First-principles data

Task: estimate the PBE+U result for trigonal MgCuVF₆ (P-31c, no. 163).
Answer: unit cell volume 216.2 Å³ and number of atoms in the cell 18

Task: estimate the r2SCAN result for YGaO2 (P21/m).
Answer: unit cell volume 246.7 Å³, number of formula units Z 4 and volume per atom 15.42 Å³

Q: What does PET-OMat-S (machine-learned potential) give for trigonal In₂GaN₃ (P3m1, no. 156)?
A: The unit cell volume is 87.90 Å³ and the number of formula units Z is 1.

Task: estimate the HSE06 result for orthorhombic Cu₃Ta₁₃ (Amm2, no. 38).
Answer: unit cell volume 547.9 Å³ and number of formula units Z 2

Q: What does r2SCAN+rVV10 give for orthorhombic RbKAgBi (Ama2, no. 40)?
A: The unit cell volume (16 atoms) is 587.7 Å³.

Q: What does r2SCAN give for CsKPdH2 (Pnma)?
A: The unit cell volume is 509.0 Å³ and the number of formula units Z is 4.

Q: What does r2SCAN give for trigonal MgSiTeO₆ (P312, no. 149)?
A: The unit cell volume (Z = 1) is 92.43 Å³ and the volume per atom is 10.27 Å³.

Task: estimate the r2SCAN result for Ca2SnPCl3 (P4/mmm).
Answer: unit cell volume 189.1 Å³, number of atoms in the cell 7 and volume per atom 27.02 Å³

Task: estimate the r2SCAN result for orthorhombic MoRhP (Pnma, no. 62).
Answer: unit cell volume 162.6 Å³ and number of formula units Z 4

Task: estimate the r2SCAN result for γ-Si₃N₄.
Answer: unit cell volume 462.1 Å³ and number of atoms in the cell 56

Task: estimate the mBEEF result for Mg3HgSe4 (Pmm2).
Answer: unit cell volume 215.6 Å³, number of atoms in the cell 8 and volume per atom 26.95 Å³

Q: What does r2SCAN give for monoclinic InNb₃O₉ (P2₁/c, no. 14)?
A: The unit cell volume is 674.4 Å³ and the number of formula units Z is 4.

Q: What does r2SCAN+rVV10 give for triclinic BaP₈ (P-1, no. 2)?
A: The unit cell volume is 396.9 Å³ and the number of formula units Z is 2.

Q: What does r2SCAN give for tetragonal Li₃Sc₂CuGa₂ (I-42d, no. 122)?
A: The unit cell volume (Z = 4) is 485.4 Å³.

Task: estimate the r2SCAN result for rock-salt CoO (Fm-3m, no. 225).
Answer: unit cell volume 75.68 Å³, number of formula units Z 4 and volume per atom 9.460 Å³

Q: What does HSE06 give for Ti4Mn4Co4SnGe3 (P-43m)?
A: The unit cell volume (16 atoms) is 196.6 Å³ and the volume per atom is 12.29 Å³.

Q: What does r2SCAN+D4 give for trigonal InGa₅Sb₆ (P3m1, no. 156)?
A: The unit cell volume is 353.6 Å³, the number of formula units Z is 1 and the volume per atom is 29.46 Å³.

Task: estimate the LDA result for marcasite-type NiAs₂.
Answer: unit cell volume 93.49 Å³ and number of formula units Z 2

Q: What does PBE+U give for hexagonal Eu₃Ga₂Al₃ (P6₃/mmc, no. 194)?
A: The unit cell volume is 396.2 Å³ and the number of atoms in the cell is 16.

Q: What does r2SCAN+rVV10 give for monoclinic Rb₃Ce₂BiSe₆ (C2/m, no. 12)?
A: The unit cell volume is 779.5 Å³ and the number of formula units Z is 2.

Q: What does r2SCAN+rVV10 give for orthorhombic Mg₂SnSe₄ (Pnma, no. 62)?
A: The unit cell volume is 698.9 Å³ and the number of formula units Z is 4.

Q: What does r2SCAN give for orthorhombic FrCs₃Br₄Cl₄ (Amm2, no. 38)?
A: The unit cell volume is 1020 Å³, the number of atoms in the cell is 24 and the volume per atom is 42.49 Å³.

Q: What does r2SCAN give for trigonal MnRuAl₃ (P3m1, no. 156)?
A: The unit cell volume (Z = 1) is 80.75 Å³ and the volume per atom is 16.15 Å³.

Task: estimate the GFN1-xTB (tight binding) result for zinc-blende SiGe (F-43m, no. 216).
Answer: unit cell volume (8 atoms) 185.1 Å³

Q: What does r2SCAN+D4 give for α-MoO3 (Pnma)?
A: The unit cell volume is 201.1 Å³, the number of formula units Z is 4 and the volume per atom is 12.57 Å³.

Task: estimate the r2SCAN result for monoclinic Sc₃InGa₂Al₄N₁₀ (C2, no. 5).
Answer: unit cell volume 489.8 Å³, number of formula units Z 2 and volume per atom 12.24 Å³

Task: estimate the r2SCAN+U result for monoclinic MnVF₄ (P2/m, no. 10).
Answer: unit cell volume (Z = 4) 314.2 Å³

Q: What does Stillinger-Weber (force field) give for rhombohedral Hg₃Zn₂S₅ (R3m, no. 160)?
A: The unit cell volume (hexagonal axes) is 685.5 Å³, the number of formula units Z is 3 and the volume per atom is 22.85 Å³.

Task: estimate the SevenNet-l3i5+D3(BJ) (machine-learned potential) result for orthorhombic Ag₂BiSbO₂S₂ (Imma, no. 74).
Answer: unit cell volume 544.7 Å³, number of atoms in the cell 32 and volume per atom 17.02 Å³

Q: What does r2SCAN+SOC give for Ru3Al5 (P2/m)?
A: The unit cell volume is 122.8 Å³ and the number of atoms in the cell is 8.

Task: estimate the r2SCAN result for tetragonal WVC₂ (P-4m2, no. 115).
Answer: unit cell volume (4 atoms) 48.36 Å³

Task: estimate the PET-OMat-S (machine-learned potential) result for trigonal Ta₂ReMoP₄ (P3m1, no. 156).
Answer: unit cell volume 120.8 Å³, number of formula units Z 1 and volume per atom 15.10 Å³